Calculated properties

compound	symmetry	case	theory	result
orthorhombic F6LuTi	Immm	-	HSE06 hybrid DFT	calculated band gap 3.1 eV
ZnSi0.357Ge0.643As2	I-42d	random substitutional alloy	r2SCAN meta-GGA	average nearest-neighbor distance d(Ge–As) 2.44 angstrom; average nearest-neighbor distance d(Si–As) 2.37 angstrom
Cu2BeSnS4	I-42m	-	r2SCAN meta-GGA	incompressibility 82 GPa
triclinic AlBaO4	P1	-	r2SCAN meta-GGA	ρ 4.15 g/cm^3; formation energy ΔEcp relative to the most competing phases 40 meV/atom; cohesive energy 5.26 eV atom⁻¹